We ran DFT-r2SCAN on ordered LuI0.5Br2.5 (space group C2) and found that its mass density is 3.79 g/cc, its E_hull (compound itself excluded from the hull) is 20 meV atom⁻¹ and its energy of cohesion is 4.05 eV atom⁻¹.

When Ta2FePtSn2 (space group I-42d) is calculated with r²SCAN + SOC (remark: The undoped crystal's own electrons and holes change the coefficient by 10 μV/K or more up to 10¹⁹ per cm³ at 900 K, and the second set's often at heavier doping and lower temperature too. Those values hang on the gap, and on giving electrons and holes the same relaxation time. HSE06 gives these bands a gap of 1.33 eV), the S_undoped(600 K) is -424 uV/K and the S_undoped(900 K) is -222 uV/K.

When IrPd3 (space group Pm-3m) is calculated with DFT (LDA), the DOS within ~0.2 eV of EF is 1.325 states/eV per atom.

We ran DFT-HSE06 on the BeGeN2 (010) surface (space group Pna21) (terminated by BeGeN2 over BeGeN2, from the bulk band edges) and found that its E_vac − E_CBM is 1.85 eV.

When RuPt8 (space group I4/mmm) is calculated with PBEsol+DMFT, the calculated band gap is 0.00 eV.

We ran r²SCAN + SOC on CsCd5Cl11 (space group C2/m) and found that its band gap Eg including spin-orbit coupling (r2SCAN) is 3.67 eV.

When NaAlS2 (space group R3m) is calculated with DFT-PBEsol (remark: without LO-TO splitting), the ω_max(Γ) is 443 1/cm.

We ran vdW-DF2 on La2C2P4ClF (space group Pm) and found that its CBM effective mass is 0.78 m_e.

We ran DFT-HSE06 on Cr2AsTe6 (space group P-31m) and found that its calculated band gap is 0.00 eV.

We ran DFT-r2SCAN on SrBiF7 (space group P21/m) and found that its Sr a-axis RMS displacement at 298 K is 0.107 Å, its b-axis RMS displacement of Sr at 298 K is 0.102 Å, its square root of the c-axis mean-square displacement (MSD) of Sr at 298 K is 0.089 Å, its Bi a-axis RMS displacement at 298 K is 0.084 Å, its b-axis RMS displacement of Bi at 298 K is 0.085 Å and its square root of the c-axis mean-square displacement (MSD) of Bi at 298 K is 0.081 Å.

When Gd5V2O12 (space group C2) is calculated with r²SCAN+U and HSE06, the static relative permittivity is 18.4.

We ran DFT-HSE06 on Cd3ZnS2Te2 (space group P3m1) (at 4.5 GPa) (remark: without LO-TO splitting) and found that its ω_max(Γ) is 333 1/cm.